Simulation summary

* intermetallic Sr3Rh2 (Cmmm): r2SCAN bulk modulus 34 GPa
* Eu4N2HBr (R-3m): r2SCAN Eu 5d orbital occupancy per atom 1.2, centre of gravity of the occupied Eu 5d states with respect to the Fermi energy -2.74 eV, Eu 4f orbital occupancy per atom 6.8, centre of gravity of the occupied Eu 4f states with respect to the Fermi energy -0.34 eV, N 2p orbital occupancy per atom 4.0, centre of gravity of the occupied N 2p states with respect to the Fermi energy -2.58 eV
* K4NaCuO2Se (P4/mmm): r2SCAN+rVV10 shifted to the HSE06 gap refractive index perpendicular to the c axis at 589 nm 1.82, refractive index n in the crystallographic c direction at λ = 589 nm 1.85
* LiZnSb (F-43m), electrons: HSE06 with spin–orbit coupling (PF/τ)_max (300 K) 31 ×10¹⁰ W/(m K² s), (PF/τ)_max (600 K) 110 ×10¹⁰ W/(m K² s), (PF/τ)_max (900 K) 190 ×10¹⁰ W/(m K² s)
* Pd7Se4 (010) on SrSiO3 (100), fit 2: r2SCAN+rVV10 shortest nearest-neighbor distance across the interface 2.16 Å, potential step due to the interface dipole 1.81 eV
* potassium calcium uranium selenide (K2Ca2USe6) (C2/m): r2SCAN+rVV10 principal EFG component Vzz at the K site -1.25 ×10²¹ V/m², (Vxx − Vyy)/Vzz at the K site 0.26, K quadrupolar coupling constant CQ (absolute value) 1.82 MHz, highest NQR transition frequency for K 0.920 MHz, principal EFG component Vzz at the Ca site 0.67 ×10²¹ V/m², (Vxx − Vyy)/Vzz at the Ca site 0.20
* sodium magnesium rhodium fluoride (NaMgRhF6) (P-31c): r2SCAN in-plane (ab) electron effective mass 20 m_e
* nickelskutterudite (NiAs3) (Im-3): r2SCAN volume 18.1 Å³ per atom
* EuIF (P4/nmm): r2SCAN+rVV10 energy separation to the next valence band of the same spin 0.00 eV
* NbSi2 on GaN(0001): r2SCAN with HSE06 band edges (remark: this method failed its lab check) n-type barrier height 0.10 eV, p-type barrier height 3.06 eV
* WSb2O6 (P-1): r2SCAN with HSE06 band edges p-type pinning energy E_pin(p) − E_VBM 0.98 eV, n-type pinning energy below the conduction band minimum -0.30 eV
* silver tantalum selenide (AgTaSe3) (Cmcm): r2SCAN principal EFG component Vzz at the Ag site -14.6 ×10²¹ V/m², (Vxx − Vyy)/Vzz at the Ag site 0.17, principal EFG component Vzz at the Ta site -7.53 ×10²¹ V/m², (Vxx − Vyy)/Vzz at the Ta site 0.91, Ta quadrupolar coupling constant CQ (absolute value) 577 MHz, highest NQR transition frequency for Ta 113 MHz